Computed values

Ca8Mn5Ti3O23 [Pmm2] was studied in r²SCAN+U, where its formation energy equals -2.84 eV/atom. Within r2SCAN meta-GGA, Na4MgSi2Se6 [C2] is found to have a C11 of 67.4 GPa, a C12 of 16.0 GPa, a C13 of 17.6 GPa, a C22 of 66.2 GPa, a C23 of 14.6 GPa and a C33 of 54.5 GPa. BiCu3O2(SeO3)2I [Pmmn] was studied in r²SCAN+rVV10, where its largest phonon frequency in the Brillouin zone equals 826 1/cm, its phonon band centre equals 314 1/cm, its Θ_D from the first moment of the phonon DOS equals 603 K, its widest gap in the phonon density of states equals 86 1/cm, its ZPVE equals 58.4 meV per atom and its heat capacity per unit mass at constant volume and 298 K equals 0.367 J g⁻¹ K⁻¹. Cu7Ge3 [C2/m] was studied in r2SCAN meta-GGA (remark: metallic, and in good metals electrons carry most of the heat), where its Pugh's ductility index (B/G) equals 3.77, its longitudinal elastic wave velocity (v_l) equals 4.58 km/s, its v_t equals 2.03 km/s, its average sound velocity equals 2.29 km/s, its Debye temperature θ_D equals 291 K and its κ_L,min equals 0.88 W m-1 K-1. Cs2Sm2ZrS6 [C2/m] was studied in r²SCAN+rVV10 (remark: 4f levels left out), where its hull distance equals 17 meV per atom and its crystal density equals 4.20 g/cm3. anti-Ruddlesden-Popper Ca4Sb2O [I4/mmm] was studied in diffusion Monte Carlo on cohesion (with LDA's fixed nodes), where its DMC atomization energy per atom equals 4.01 eV/atom. CsTlNiBr4 [P21/m] was studied in r²SCAN+U+rVV10, where its hull distance equals 63 meV per atom, its crystal density equals 5.11 g/cm3 and its formation energy per atom including spin-orbit coupling equals -1.089 eV/atom. A substitutional carbon impurity at the arsenic site in BaMg5As4 [P-3m1] (2d position, fractional coordinates 1/3, 2/3, 0.39, growth conditions that best promote this defect) was studied in r²SCAN with HSE06 band edges, where its formation energy at the VBM for charge state +1 equals 3.15 eV, its formation energy at the VBM for charge state 0 equals 2.52 eV and its formation energy at the VBM for charge state -1 equals 2.53 eV. Within HSE06 hybrid DFT, CuAlTiS4 [Imma] is found to have a theoretical lowest direct bandgap of 0.33 eV, a theoretical fundamental gap including spin–orbit effects of 0.32 eV and a theoretical smallest direct gap including spin–orbit coupling (SOC) of 0.32 eV. Within PBEsol+U, Ba2CoWO6 [Fm-3m] is found to have an electronic dielectric constant of 5.30, an ionic dielectric constant of 18.5, a refractive index n of 2.30, a refractive index anisotropy (Δn) of 0.000, a normal-incidence reflectivity from ε_∞ of 0.155 and an α_e of 18.5 Å³ per formula unit. Within r2SCAN meta-GGA, HoNiB4 [I4/mmm] is found to have a volume of 9.9 Å3/atom. Ca2Zn3Ga4Al [P-4m2] was studied in r2SCAN meta-GGA, where its CIELAB lightness L* equals 80, its CIELAB red-green coordinate a* equals 0.00, its b* (CIELAB color) equals 2 and its C*_ab equals 2.